Within HSE06, monoclinic RbCdRuBr6 (C2) is found to have a calculated least direct gap of 1.97 eV.